Task: estimate the DFT (PBEsol) result for MgSe2 (R-3m).
Answer: wavenumber of the lowest-lying optical phonon at the Brillouin zone centre (negative if imaginary) 85.03 cm^-1

Q: What does r2SCAN meta-GGA give for Mg5Ag4Zn (P4/mmm)?
A: The bulk modulus K is 68 GPa.

Task: estimate the r2SCAN with HSE06 band edges result for interstitial H in Li4UO5 (I4/m) (in the growth that favours it most).
Answer: defect formation energy ΔHD,q (q = +1, EF = EV) -1.58 eV and defect formation energy ΔHD,q (q = 0, EF = EV) 1.04 eV

Q: What does DFT (PBEsol) give for CuHf2Sb3 (P-4m2)?
A: The wavenumber of the lowest-lying optical phonon at the Brillouin zone centre (negative if imaginary) is 62.90 cm^-1.